Simulation summary

formula  space group  method  volume of the unit cell [Å³]  number of formula units Z  volume per atom [Å³]
6H-BaFeO₃  P6₃/mmc  r2SCAN+U  385.2  6  12.84